Calculated properties

1. orthorhombic NaGd2Te3 in #71: hybrid DFT (HSE06) free path beyond which half of the heat is carried at 300 K by the Boltzmann equation in HSE06 65.4 nm, share of the heat-carrying phonons' scattering that is by four-phonon collisions at 300 K by the Boltzmann equation in HSE06 16.0 %
2. orthorhombic CrVO4 in Cmcm: hybrid DFT (HSE06) free path beyond which half of the heat is carried at 300 K by the Boltzmann equation in HSE06 74.8 nm, share of the heat-carrying phonons' scattering that is by four-phonon collisions at 300 K by the Boltzmann equation in HSE06 3.0 %